GaLa2N3 [C2/c], N on the Ga site (N_Ga), Δμ from equilibrium with the host's decomposition products
functional: r2SCAN with HSE06 band edges
formation energy with Fermi level at valence band top (charge +2): 2.34 eV
formation energy with Fermi level at valence band top (charge +1): 4.13 eV
formation energy with Fermi level at valence band top (charge 0): 4.86 eV

Zn2AgZr3 [P4/mmm]
functional: DFT (r2SCAN)
colour CIELAB (L*): 79
colour CIELAB (a*): 1
colour CIELAB (b*): 5
colour CIELAB (C*): 5

MnDyCsBr6 [P312]
functional: r2SCAN+U+rVV10
site moments without 4f moments (Mn): 4.57 μB

Na2HgGaF8 [Cmmm]
functional: hybrid DFT (HSE06)
sizes of the largest moments within atomic spheres (Hg): 0.34 μB
sizes of the largest moments within atomic spheres (F): 0.17 μB

FeS2 [I-42d], (103) surface
functional: r2SCAN+rVV10
work function: 5.93 eV

NiPd4 [C2/m]
functional: SOGGA
remark: doubtful
net magnetic moment: 0.44 μB per atom

AuTiSi2 [P4/mmm], with the lattice vectors of TiAuAl2
functional: DFT (PBEsol)
resistivity times mean free path, ρλ (in the basal plane): 12.08 10⁻¹⁶ Ω m²
resistivity times mean free path, ρλ (along c): 9.411 10⁻¹⁶ Ω m²

In2Ag2Mg2La [R-3m]
functional: DFT (r2SCAN)
resistivity times mean free path along worst axis: 21.2 ×10⁻¹⁶ Ω m²

CaBi2RhO6 [P21/c]
functional: DFT (r2SCAN)
states at the Fermi level: 0.24 per eV per atom

Ba2ZrW2N6 [R-3m]
functional: DFT (r2SCAN)
remark: has imaginary modes; without LO-TO splitting
highest zone-center phonon frequency: 1045 cm⁻¹

InKRb2F6 [I4/m]
functional: DFT (r2SCAN)
density: 3.90 g/cm³

HgCdSe2 [P3m1]
functional: r2SCAN+rVV10
electrons per atom (filled shells, Hg 5d): 10
band centre from the valence band top (filled shells, Hg 5d): -6.46 eV
electrons per atom (filled shells, Cd 4d): 10
band centre from the valence band top (filled shells, Cd 4d): -8.16 eV
electrons per atom (filled shells, Se 4p): 5.1
band centre from the valence band top (filled shells, Se 4p): -2.30 eV

ReTi2B2 [P4/mbm]
functional: r2SCAN with spin–orbit coupling
remark: The undoped crystal's own electrons and holes change the coefficient by 10 μV/K or more up to 10²¹ per cm³ at 300 K, up to 10²¹ at 600 K and up to 10²¹ at 900 K, and the second set's often at heavier doping and lower temperature too. Those values hang on the overlap, and on giving electrons and holes the same relaxation time. r2SCAN can close a real gap. HSE06 gives these bands no gap
undoped conductivity over relaxation time (300 K): 290 ×10¹⁸ per Ω m s
undoped conductivity over relaxation time (600 K): 300 ×10¹⁸ per Ω m s
undoped conductivity over relaxation time (900 K): 310 ×10¹⁸ per Ω m s

rock-salt ScSe [Fm-3m], +1.5% biaxial strain in the (110) plane
functional: DFT (r2SCAN)
lowest optical phonon at the zone centre (negative if imaginary): 213.6 cm⁻¹

K4HClBr2 [P2/m]
functional: DFT (PBEsol)
density: 2.346 g/cm³
mean distance to the nearest neighbour: 3.083 Å
lattice constant a: 7.693 Å
lattice constant b: 4.445 Å
lattice constant c: 7.733 Å
β of the conventional cell: 109.3 °

Mg4TeSe2S [P-4m2], vacant Te site (Va_Te)
functional: r2SCAN+rVV10 with HSE06 band edges
emission width at 300 K (electron capture at charge +1): 0.52 eV

Bi3In3Zr10 [P-62m]
functional: DFT (r2SCAN)
shear modulus: 45.5 GPa
Young's modulus: 119 GPa
Poisson ratio: 0.31
density: 8.38 g/cm³
hydrostatic bulk modulus: 104 GPa
universal anisotropy index: 0.51

PdNi3Ti3 [P6_3/m]
functional: DFT (r2SCAN)
mean interband ε2 from 800 to 2500 nm: 37

hexagonal Y2O2S [P-3m1], O vacancy
functional: DD-RSH-CAM
transition level above valence band (+2/+1): 2.51 eV
transition level below conduction band (+2/+1): 2.37 eV
transition level above valence band (+1/0): 3.33 eV
transition level below conduction band (+1/0): 1.56 eV
transition level above valence band (0/-1): 4.44 eV
transition level below conduction band (0/-1): 0.44 eV

Ba2Ga3Al4Sn [P-4m2]
functional: DFT (r2SCAN)
field gradient Vzz (Ba): 3.52 ×10²¹ V/m²
field gradient's asymmetry (Ba): 0.35
quadrupole coupling size (Ba): 20.1 MHz
highest NQR line (Ba): 10.2 MHz
field gradient Vzz (Sn): -14.4 ×10²¹ V/m²
field gradient's asymmetry (Sn): 0.00

Eu2RhSbO7 [Imma]
functional: DFT (r2SCAN)
magnetisation: 1.00 T
spin polarisation at Fermi level: 100 %

Ga4Sb3As [I-42m]
functional: r2SCANh
calculated least direct gap: 0.92 eV
density: 5.53 g/cm³
energy above competing phases: 18 meV/atom
measured: GaAs0.25Sb0.75 (alloy, F-43m): band gap = 0.68 eV (polycrystal, 300 K, optical)

LaY5Sb6 [C2/m]
functional: PET-OMat-S (machine-learned potential)
remark: without LO-TO splitting
highest zone-center phonon frequency: 168 cm⁻¹

Al3Au8La3 [C2/m]
functional: DFT (r2SCAN)
elastic constant (C46): -4.2 GPa